With r2SCAN meta-GGA, we obtain for MnSiB (space group P2_1/m, no. 11) (remark: The state that began with all its spins parallel has lost its moments, and lies 3.5 meV per spin above this order in r2SCAN, which is far less than parallel spins do in the model. So its spins don't follow the model, and none of these values can be relied on) an AFM ordering temperature (T_N) of 122 K, a mean-field critical temperature of 186 K, a magnon bandwidth W of 180 meV and a spin-wave velocity along the fastest direction of 84 km s⁻¹.
With r2SCAN meta-GGA, we obtain for Sr6MgRu2O12 (space group C2/m) an AFM ordering temperature (T_N) of 101 K, a mean-field critical temperature of 389 K, a paramagnetic Curie temperature θ_p of -448 K, a magnon bandwidth W of 67 meV, a spin-wave velocity along the fastest direction of 27 km s⁻¹ and a lowest magnon velocity of 2.9 km s⁻¹.
Calculations on FeNiAgF6 (space group P-31c, no. 163) with r2SCAN+U yield an AFM ordering temperature (T_N) of 6.3 K, a mean-field critical temperature of 11 K, a paramagnetic Curie temperature θ_p of -16 K, a magnon bandwidth W of 3.0 meV and a spin-wave velocity along the fastest direction of 0.34 km s⁻¹.
With r2SCAN+U, we obtain for PbCuVO5H (space group Pnma, no. 62) an AFM ordering temperature (T_N) of 9.2 K, a mean-field critical temperature of 15 K, a paramagnetic Curie temperature θ_p of -14 K, a magnon bandwidth W of 8.4 meV, a spin-wave velocity along the fastest direction of 3.3 km s⁻¹ and a lowest magnon velocity of 2.4 km s⁻¹.
Calculations on FeZr2Ge (space group P2_1/m, no. 11) with r2SCAN meta-GGA yield an AFM ordering temperature (T_N) of 577 K, a mean-field critical temperature of 778 K, a paramagnetic Curie temperature θ_p of -417 K, a magnon bandwidth W of 387 meV, a spin-wave velocity along the fastest direction of 110 km s⁻¹ and a lowest magnon velocity of 84 km s⁻¹.
Calculations on NiScF5 (space group C2/c) with r2SCAN+U yield an AFM ordering temperature (T_N) of 4.7 K, a mean-field critical temperature of 17 K, a paramagnetic Curie temperature θ_p of -19 K, a magnon bandwidth W of 4.7 meV, a spin-wave velocity along the fastest direction of 2.5 km s⁻¹ and a lowest magnon velocity of 0.08 km s⁻¹.
With r2SCAN meta-GGA, we obtain for Fe2Cu10Sb4S13 (space group I-42m, no. 121) an AFM ordering temperature (T_N) of 206 K, a mean-field critical temperature of 285 K, a magnon bandwidth W of 62 meV, a spin-wave velocity along the fastest direction of 14 km s⁻¹ and a lowest magnon velocity of 10 km s⁻¹.
With r2SCAN+U, we obtain for FeV2O6 (space group C2/c) an AFM ordering temperature (T_N) of 10 K, a mean-field critical temperature of 19 K, a paramagnetic Curie temperature θ_p of 9.6 K, a magnon bandwidth W of 4.5 meV and a spin-wave velocity along the fastest direction of 0.44 km s⁻¹.
Calculations on Ti3ScMg2S8 (space group R-3m, no. 166) with r2SCAN meta-GGA yield an AFM ordering temperature (T_N) of 93 K and a magnon bandwidth W of 140 meV.
Experimentally, Mn2SiO4 (Pnma) has a Néel temperature of 50 K (orthorhombic) and a Curie-Weiss temperature of -163 K (orthorhombic). With r2SCAN+U, we obtain for Mn2SiO4 (space group Pnma, no. 62) an AFM ordering temperature (T_N) of 47 K, a mean-field critical temperature of 76 K and a paramagnetic Curie temperature θ_p of -117 K.
Calculations on PdInIrO6 (space group P-31c) with r2SCAN meta-GGA yield an AFM ordering temperature (T_N) of 162 K, a mean-field critical temperature of 270 K, a paramagnetic Curie temperature θ_p of 257 K, a magnon bandwidth W of 108 meV and a spin-wave velocity along the fastest direction of 6.1 km s⁻¹.
With r2SCAN+U, we obtain for TiSc2NiO6 (space group R3, no. 146) an AFM ordering temperature (T_N) of 3.6 K, a mean-field critical temperature of 4.3 K, a paramagnetic Curie temperature θ_p of -0.43 K, a magnon bandwidth W of 1.4 meV and a spin-wave velocity along the fastest direction of 0.45 km s⁻¹.
With r2SCAN+rVV10, we obtain for RbOsBr6 (space group R-3m) an AFM ordering temperature (T_N) of 113 K, a mean-field critical temperature of 156 K, a paramagnetic Curie temperature θ_p of -156 K, a magnon bandwidth W of 27 meV, a spin-wave velocity along the fastest direction of 17 km s⁻¹ and a lowest magnon velocity of 12 km s⁻¹.
With r2SCAN+U+rVV10, we obtain for FeCs4O3 (space group P-1, no. 2) an AFM ordering temperature (T_N) of 5.2 K, a mean-field critical temperature of 8.0 K, a paramagnetic Curie temperature θ_p of -4.1 K, a magnon bandwidth W of 1.3 meV, a spin-wave velocity along the fastest direction of 0.55 km s⁻¹ and a lowest magnon velocity of 0.25 km s⁻¹.
With r2SCAN meta-GGA, we obtain for Mn2SiB2 (space group Cmmm, no. 65) an AFM ordering temperature (T_N) of 1230 K, a mean-field critical temperature of 1700 K, a magnon bandwidth W of 658 meV and a spin-wave velocity along the fastest direction of 95 km s⁻¹.
Calculations on MgMnSe2O8 (space group I-4m2, no. 119) with r2SCAN+U yield an AFM ordering temperature (T_N) of 9.3 K, a mean-field critical temperature of 23 K, a paramagnetic Curie temperature θ_p of -30 K, a magnon bandwidth W of 2.7 meV, a spin-wave velocity along the fastest direction of 2.0 km s⁻¹ and a lowest magnon velocity of 0.02 km s⁻¹.
With r2SCAN+U, we obtain for K3CaNi2F9 (space group P-3m1) an AFM ordering temperature (T_N) of 42 K, a mean-field critical temperature of 119 K, a paramagnetic Curie temperature θ_p of -123 K, a magnon bandwidth W of 30 meV and a spin-wave velocity along the fastest direction of 11 km s⁻¹.
With r2SCAN+U, we obtain for GaNiNa2F7 (space group Imma, no. 74) an AFM ordering temperature (T_N) of 12 K, a mean-field critical temperature of 25 K, a paramagnetic Curie temperature θ_p of -25 K, a magnon bandwidth W of 6.4 meV, a spin-wave velocity along the fastest direction of 3.2 km s⁻¹ and a lowest magnon velocity of 1.4 km s⁻¹.
When WMnLaSrO6 (ordered perovskite) is measured, the Curie-Weiss temperature is -130 K (extrapolated from Curie-Weiss region above 400 C). With r2SCAN meta-GGA, we obtain for WMnLaSrO6 (space group I-4, no. 82) an AFM ordering temperature (T_N) of 141 K, a mean-field critical temperature of 205 K, a paramagnetic Curie temperature θ_p of -64 K, a spin-wave velocity along the fastest direction of 8.4 km s⁻¹ and a lowest magnon velocity of 3.9 km s⁻¹.
In experiments on NiF2 (P42/mnm), the Néel temperature is 73.2 K (specific heat anomaly). In experiments on NiF2 (rutile, P42/mnm), the Curie-Weiss temperature is -115.6 K (magnetic susceptibility). Calculations on NiF2 (space group Pbcn, no. 60) with r2SCAN+U yield an AFM ordering temperature (T_N) of 54 K, a mean-field critical temperature of 71 K, a paramagnetic Curie temperature θ_p of -73 K, a magnon bandwidth W of 19 meV and a spin-wave velocity along the fastest direction of 6.0 km s⁻¹.
Calculations on FeTl5Br8 (space group I-4, no. 82) with r2SCAN+U+rVV10 yield an AFM ordering temperature (T_N) of 18 K, a mean-field critical temperature of 23 K, a paramagnetic Curie temperature θ_p of -23 K and a magnon bandwidth W of 2.4 meV.
Calculations on AuMnTi2 (space group P4/mmm, no. 123) with r2SCAN meta-GGA (remark: With all its spins parallel, the crystal lies 8.9 meV per spin above this order in r2SCAN, which is far less than in the model. So its spins don't follow the model, and none of these values can be relied on) yield an AFM ordering temperature (T_N) of 1210 K, a mean-field critical temperature of 1680 K and a paramagnetic Curie temperature θ_p of 1540 K.
Calculations on FeK3As2 (space group Ibam, no. 72) with r2SCAN meta-GGA yield an AFM ordering temperature (T_N) of 145 K, a mean-field critical temperature of 996 K, a paramagnetic Curie temperature θ_p of -1090 K, a magnon bandwidth W of 116 meV, a spin-wave velocity along the fastest direction of 57 km s⁻¹ and a lowest magnon velocity of 10 km s⁻¹.
Calculations on V2FeCuO7 (space group C2, no. 5) with r2SCAN+U yield an AFM ordering temperature (T_N) of 18 K, a mean-field critical temperature of 31 K, a paramagnetic Curie temperature θ_p of -35 K, a magnon bandwidth W of 3.8 meV, a spin-wave velocity along the fastest direction of 2.1 km s⁻¹ and a lowest magnon velocity of 0.83 km s⁻¹.